First-principles data

Formula & Space group & System & Functional & Remark & Result \\
\hline
RbHS$_{2}$O$_{7}$ & P2$_{1}$/c, #14 & - & HSE06 hybrid DFT & - & computed energy band gap 7.48 eV \\
K$_{2}$Mo$_{2}$O$_{7}$ (dipotassium dimolybdate) & P$\bar{1}$, #2 & - & r2SCAN meta-GGA & - & formation energy -2.25 eV/atom \\
BaZnO$_{2}$ (barium zinc oxide) & P3$_{1}$21, #152 & - & r2SCAN meta-GGA & signs depend on the cell's orientation & ionic Pockels tensor component r$_{11}$^ion -2.89 pm/V; ionic Pockels tensor component r$_{41}$^ion -0.11 pm/V \\
AlCo$_{2}$Y$_{2}$ & C2/c, #15 & - & r2SCAN meta-GGA & - & principal EFG component V$_{zz}$ at the Al site -1.91 ×10²¹ V/m²; electric field gradient asymmetry η at the aluminum nucleus 0.34; abs(C$_{Q}$) for Al 6.78 MHz; highest pure quadrupole resonance frequency of aluminum 1.99 MHz \\
Ir$_{2}$Mg$_{2}$Sr & I4/mmm, #139 & - & r2SCAN meta-GGA & - & Ir–Ir nearest-neighbor distance 2.42 Å; nearest-neighbour Mg–Ir distance 2.68 Å; nearest-neighbour Sr–Ir distance 3.34 Å \\
Mo3Co3Al2 & R32 & at 12 GPa & DFT (PBEsol) & - & minimum optical phonon frequency ω$_{min}$ at the Γ point (imaginary modes negative) 79.87 cm^-1 \\
ReTlO$_{2}$F$_{4}$ & P$\bar{4}$2$_{1}$m, #113 & - & r2SCAN+rVV10 & - & m$_{e}$* (DOS) 16 m_e; 300 K effective density of conduction-band states N$_{C}$ 1.5e+21 cm^-3; E$_{CB2}$ − E$_{CB1}$ 0.00 eV; m$_{h}$ 4.0 m_e; valence-band density-of-states effective mass 11 m_e; effective density of states in the valence band at 300 K 8.6e+20 cm^-3 \\
PtS$_{2}$ (platinum disulphide) & Fd$\bar{3}$m, #227 & - & r2SCAN meta-GGA & - & mean atoms-in-molecules (AIM) charge on Pt 0.54 e; mean atoms-in-molecules (AIM) charge on S -0.27 e \\